## CaPd7 (Fm-3m)
SevenNet-l3i5 (machine-learned potential) results
unit cell volume: 523.6 Å³
number of atoms in the cell: 32
volume per atom: 16.36 Å³

## monoclinic U2BC (#11)
DFT (r2SCAN) results
unit cell volume (Z = 2): 114.6 Å³

## Rb2SnF6 (P-3m1)
r²SCAN0 results
unit cell volume: 149.3 Å³
number of atoms in the cell: 9

## cubic BaF2
SCAN results
unit cell volume (12 atoms): 235.9 Å³

## β′-LiNiPO4
r²SCAN+U+rVV10 results
unit cell volume (28 atoms): 264.9 Å³

## orthorhombic BaCaTi2O6 (#38)
DFT (r2SCAN) results
unit cell volume: 245.0 Å³
number of formula units Z: 2

## rhombohedral AlSCl (#160)
r²SCAN+rVV10 results
unit cell volume (hexagonal axes): 183.3 Å³
number of formula units Z: 3

## cubic LaB6 (#221)
r²SCAN, at 300 K with vibrations results
unit cell volume (7 atoms): 72.52 Å³

## triclinic FeSb2F8 (#2)
r²SCAN+U+rVV10 results
unit cell volume: 158.2 Å³
number of formula units Z: 1

## tetragonal Ta3Sn (#123)
N12 results
unit cell volume (Z = 1): 72.89 Å³

## orthorhombic Nb3Cu2Pb2 (#65)
DFT (r2SCAN) results
unit cell volume (14 atoms): 283.5 Å³

## hexagonal V2Fe3Si (#194)
DFT (r2SCAN) results
unit cell volume (12 atoms): 145.0 Å³

## AlPNCl5 (P-1)
r²SCAN+rVV10 results
unit cell volume (Z = 2): 413.4 Å³

## B2 AuZn (Pm-3m)
DFT (r2SCAN) results
unit cell volume: 31.49 Å³
number of formula units Z: 1
volume per atom: 15.74 Å³

## trigonal W2SSe3 (#156)
PBE+D3(BJ) results
unit cell volume: 115.3 Å³
number of atoms in the cell: 6
volume per atom: 19.21 Å³

## tetragonal LiNdCu2O4 (#131)
DFT (r2SCAN) results
unit cell volume (16 atoms): 182.1 Å³
volume per atom: 11.38 Å³